Simulation summary

* Ga2Sb2Se3Te3 (P2/m): LDA average volume per atom 26.0 Å³/atom
* Cr₈C₇P (C2): r2SCAN average volume per atom 8.5 Å³/atom
* Cu2HfSe3 (C2/m): r2SCAN average volume per atom 20.8 Å³/atom
* Rb2VPN4 (F-43m): r2SCAN average volume per atom 15.3 Å³/atom